First-principles data

Crystal & Space group & Functional & Density of electronic states at ε$_F$ [per eV per atom] \\
\hline
TaGa$_2$Al & I-4m2, tetragonal & DFT (r2SCAN) & 0.14 \\
Ta$_4$W$_3$ & R-3m, rhombohedral & DFT (r2SCAN) & 0.83 \\
SrPdBi$_2$ & P4/nmm, tetragonal & r2SCAN+rVV10 & 0.52 \\
Hf$_2$TiIn & P4/mmm, tetragonal & DFT (r2SCAN) & 0.35 \\